orthorhombic BaSrSn intermetallic [Pnma] by DFT (r2SCAN) -> rms displacement at 298 K (Sn, a) 0.125 Å, rms displacement at 298 K (Sn, b) 0.118 Å, rms displacement at 298 K (Sn, c) 0.119 Å
monoclinic Ca6Bi2AsP [P21/c] by r2SCAN+rVV10 -> rms displacement at 298 K (Ca, a) 0.137 Å, rms displacement at 298 K (Ca, b) 0.129 Å, rms displacement at 298 K (Ca, c) 0.138 Å, rms displacement at 298 K (Bi, a) 0.131 Å, rms displacement at 298 K (Bi, b) 0.119 Å, rms displacement at 298 K (Bi, c) 0.132 Å